DFT results

Q: What does HSE12 give for In2Ga2ZnCuO8 (Pm) (remark: another spin order may be lower)?
A: The magnetic moment is 1.00 μB/formula unit.

Q: What does LDA give for Cs2Mg4In2P3 (I4/mmm)?
A: The magnetic moment is 0.00 μB/formula unit.

Q: What does r²SCAN give for Pd8Au2Al (C2/m)?
A: The magnetic moment is 0.00 μB/formula unit.

Q: What does PBEsol give for neptunium triiodide (P6_3/m) (remark: not the ground state)?
A: The magnetic moment is 4.0 μB/formula unit.

Task: estimate the r²SCAN result for hexagonal rhenium diboride (P6_3/mmc).
Answer: magnetic moment 0.00 μB/formula unit

Q: What does PBEsol give for VNbN2 (P4/mmm) (remark: another spin order may be lower)?
A: The magnetic moment is 0.75 μB/formula unit.

Task: estimate the r²SCAN result for Zr6RhTe2 (P-62m).
Answer: magnetic moment 0.00 μB/formula unit

Q: What does r²SCAN+rVV10 give for Bi4CdS7 (P-3m1)?
A: The magnetic moment is 0.00 μB/formula unit.

Task: estimate the r²SCAN+rVV10 result for CoNi2Cu (R-3m).
Answer: magnetic moment 3.21 μB/formula unit

Q: What does r²SCAN give for Hg2GeS4 (Pmn2_1)?
A: The magnetic moment is 0.00 μB/formula unit.

Q: What does r²SCAN give for Pd5Ni2 (I4/mmm)?
A: The magnetic moment is 3.20 μB/formula unit.

Q: What does PBE+U give for PbMn2ThO6 (Pmc2_1)?
A: The magnetic moment is 8.0 μB/formula unit.

Q: What does WC give for LiV2O4 (Fd-3m)?
A: The magnetic moment is 2.50 μB/formula unit.

Q: What does r²SCAN give for NaAgGe (Imm2)?
A: The magnetic moment is 0.00 μB/formula unit.

Task: estimate the r²SCAN+U result for Sr7Fe2O10 (I4/mmm).
Answer: magnetic moment 0.00 μB/formula unit

Q: What does r²SCAN give for MnFe3Ga2 (C2/c)?
A: The magnetic moment is 9.94 μB/formula unit.